{"compound": "AgCuAl2S4 (silver copper aluminum sulfide)", "space_group": "I-42m", "method": "r2SCAN", "electron band mass [m_e]": 0.26}
{"compound": "CuNiCr4Se8 (copper nickel chromium selenide)", "space_group": "F-43m", "method": "r2SCAN", "saturation magnetic polarisation J_s [T]": 0.39, "spin polarization P at the Fermi energy [%]": 61}
{"compound": "Sc6Bi2SbTe3", "space_group": "C2/m", "system": "-4.5% biaxial strain in the (001) plane", "method": "PBEsol", "volume [Å³ per atom]": 24.1}
{"compound": "Nb2RhCo", "space_group": "P4/mmm", "method": "LDA", "DOS within ~0.2 eV of E_F [states/eV per atom]": 0.935}
{"compound": "MgSc2HfO6", "space_group": "R3", "method": "r2SCAN", "theoretical V(∂E_g^dir/∂V) [eV]": -2.37, "bulk modulus [GPa]": 174}
{"compound": "Pt2CdZnMg2O8", "space_group": "Imm2", "method": "HSE06", "theoretical electronic band gap [eV]": 2.71}
{"compound": "TiCrO2N", "space_group": "Cc", "method": "r2SCAN, Reuss's bound at 300 K", "Reuss bulk modulus K_R at 300 K (r2SCAN) [GPa]": 219.5}
{"compound": "L21 GaPd2Sc", "method": "r2SCAN", "remark": "has imaginary modes; without LO-TO splitting", "highest-frequency Γ mode without LO–TO splitting [cm^-1]": 234}
{"compound": "Cs3AlS3", "space_group": "P21/c", "method": "r2SCAN+rVV10", "cesium 5p occupation number per atom": 5.9, "centroid of the occupied Cs 5p PDOS (E_VBM = 0) [eV]": -8.01, "aluminum 3p occupation number per atom": 1.7, "sulfur 3p occupation number per atom": 5.1, "centroid of the occupied S 3p PDOS (E_VBM = 0) [eV]": -1.17}
{"compound": "ZrSnSe4 (zirconium tin selenide)", "space_group": "P2/m", "system": "fixed ZrPtSe4 cell", "method": "r2SCAN+D3(BJ)", "theoretical electronic band gap [eV]": 0.00}
{"compound": "Hf3In3Al2", "space_group": "P-62m", "method": "r2SCAN", "volume [Å³ per atom]": 20.5}
{"compound": "Ru2CrSb (ruthenium chromium antimonide)", "space_group": "Fm-3m", "method": "r2SCAN + SOC", "orbital magnetic moment of ruthenium with spins along [1 1 −1] [μB]": -0.011}